We ran PET-MAD, harmonic, at constant volume, on a structure that the potential relaxed and DFT didn't on SrScRhS4 [P21/m] and found that its harmonic heat capacity at 298 K by a learned potential is 158.2 J/(mol K).
We ran PET-MAD, harmonic, at constant volume, on a structure that the potential relaxed and DFT didn't on Ba2CuInS4 [P21/c] and found that its harmonic heat capacity at 298 K by a learned potential is 188.0 J/(mol K).
We ran PET-MAD, harmonic, at constant volume, on a structure that the potential relaxed and DFT didn't on Ga6Se [Pmna] and found that its harmonic heat capacity at 298 K by a learned potential is 165.9 J/(mol K).
When GeSbBr8 [P-1] is calculated with PET-MAD, harmonic, at constant volume, on a structure that the potential relaxed and DFT didn't, the harmonic heat capacity at 298 K by a learned potential is 240 J/(mol K).
We ran PET-MAD, harmonic, at constant volume, on a structure that the potential relaxed and DFT didn't on Ca2GaSnN3 [Pnma] and found that its harmonic heat capacity at 298 K by a learned potential is 144.2 J/(mol K).
We ran PET-MAD, harmonic, at constant volume, on a structure that the potential relaxed and DFT didn't on Ca3HfO5 [P21/c] and found that its harmonic heat capacity at 298 K by a learned potential is 181.8 J/(mol K).
When Li2Nb3O3 [Cm] is calculated with PET-MAD, harmonic, at constant volume, on a structure that the potential relaxed and DFT didn't, the harmonic heat capacity at 298 K by a learned potential is 159.2 J/(mol K).
We ran PET-OMat, harmonic, at constant volume, on a structure that the potential relaxed and DFT didn't on Y4FeAs4O [I4mm] and found that its harmonic heat capacity at 298 K by a learned potential is 233 J/(mol K).
When Ba2Pd [Pnma] is calculated with a learned potential, harmonic, at constant volume, on a structure that the potential relaxed and DFT didn't, the harmonic heat capacity at 298 K by a learned potential is 74.1 J/(mol K).
We ran a learned potential, harmonic, at constant volume, without any electrons' part, on a structure that the potential relaxed and DFT didn't on Na2Lu4Si8PN17 [Cm] and found that its harmonic heat capacity at 298 K by a learned potential is 499 J/(mol K).
When YAg3PdO4 [Pnma] is calculated with PET-MAD, harmonic, at constant volume, on a structure that the potential relaxed and DFT didn't, the harmonic heat capacity at 298 K by a learned potential is 189.0 J/(mol K).
We ran PET-OMat, harmonic, at constant volume, on a structure that the potential relaxed and DFT didn't on Sr3Nb2CS4 [C2/c] and found that its harmonic heat capacity at 298 K by a learned potential is 224 J/(mol K).